When orthorhombic BiSbO3 (space group Pnnm) is calculated with r²SCAN+rVV10, the average Bi vibrational frequency ωav is 115 1/cm, the average Sb vibrational frequency ωav is 157 1/cm and the average O vibrational frequency ωav is 388 1/cm.
When Cs5As2Br12 (space group R-3m) is calculated with r²SCAN+rVV10, the average phonon frequency ⟨ω⟩ is 86 1/cm, the θD (from mean phonon frequency) is 166 K, the largest phonon DOS gap is 13 1/cm, the zero-point energy is 16.1 meV atom⁻¹ and the heat capacity per unit mass at constant volume and 298 K is 0.262 J/g·K.
We ran r2SCAN on full-Heusler Co2MnSb and found that its average Co vibrational frequency ωav is 202 1/cm, its average Mn vibrational frequency ωav is 203 1/cm and its average Sb vibrational frequency ωav is 162 1/cm.
We ran r²SCAN+rVV10 on YAgTe2 (space group P3m1) and found that its average Ag vibrational frequency ωav is 76 1/cm, its average Y vibrational frequency ωav is 122 1/cm and its average Te vibrational frequency ωav is 103 1/cm.
We ran r2SCAN on monoclinic V3Sb2 (space group C2/m) and found that its average V vibrational frequency ωav is 208 1/cm and its average Sb vibrational frequency ωav is 131 1/cm.
When trigonal samarium oxysulfide (space group P-3m1) is calculated with r2SCAN, the average Sm vibrational frequency ωav is 142 1/cm, the average O vibrational frequency ωav is 402 1/cm and the average S vibrational frequency ωav is 236 1/cm.
When tetragonal Ba2AgPtO6 (space group I4/m) is calculated with r2SCAN, the average Ag vibrational frequency ωav is 138 1/cm, the average Ba vibrational frequency ωav is 93 1/cm, the average Pt vibrational frequency ωav is 178 1/cm and the average O vibrational frequency ωav is 334 1/cm.
When trigonal InGaTeO6 (space group P-31c) is calculated with r2SCAN, the average In vibrational frequency ωav is 161 1/cm, the average Ga vibrational frequency ωav is 241 1/cm, the average Te vibrational frequency ωav is 265 1/cm and the average O vibrational frequency ωav is 483 1/cm.